DFT results

compound	space group	method	result
Sc3MgPd12	P4/mmm	DFT-r2SCAN	Sc 3d PDOS per atom integrated over occupied states 1.7; DOS-weighted average of E − E_F over occupied Sc 3d states -2.60 eV; Pd 4d PDOS per atom integrated over occupied states 9.4; DOS-weighted average of E − E_F over occupied Pd 4d states -2.68 eV
KRuCl4	P-1	r2SCAN+rVV10	K 3p PDOS per atom integrated over occupied states 6.0; centre of gravity of the occupied K 3p states with respect to the top of the valence band -13.04 eV; Ru 4d PDOS per atom integrated over occupied states 6.6; centre of gravity of the occupied Ru 4d states with respect to the top of the valence band -2.33 eV; Cl 3p PDOS per atom integrated over occupied states 5.4; centre of gravity of the occupied Cl 3p states with respect to the top of the valence band -3.43 eV